When interstitial C in melt-quenched amorphous O-Al-Mg (28.6 at.% Al and 14.3 at.% Mg, balance O) (mean of the sampled sites, Fermi energy at the valence band edge, relative to graphitic carbon) is calculated with DFT-r2SCAN (remark: the same calculation in HSE06 failed its lab check; a learned potential made the glass), the formation energy in charge state -3 is 14.19 eV.